Simulation summary

formula; symmetry; case; theory; Os IS (vs. 189Ir source) [mm/s]
Cs4La6OsBr13; P-1; 189Os Mössbauer spectrum; r2SCAN+rVV10; -3.25
RbOs2O6 β-pyrochlore; -; 189Os Mössbauer spectrum; r2SCAN; -0.41
Rb2OsBr4Cl2; C2/m, No. 12; 189Os Mössbauer spectrum; r2SCAN+rVV10; 1.02
C7H5ClO2Os; P21/c, No. 14; 189Os Mössbauer spectrum; r2SCAN+rVV10; 0.44
K3ScOs2O9; P-3m1, No. 164; 189Os Mössbauer spectrum; r2SCAN; -0.78
PbOsF6; P-1, No. 2; 189Os Mössbauer spectrum; r2SCAN; 1.45
Pb2OsO5(OH); Cm, No. 8; 189Os Mössbauer spectrum; r2SCAN; -1.80